LiAg<sub>3</sub>Cu<sub>4</sub>Al<sub>8</sub>Te<sub>16</sub> in No. 82 / HSEsol / cell volume V (64 atoms) 1803 Å³ / volume per atom 28.17 Å³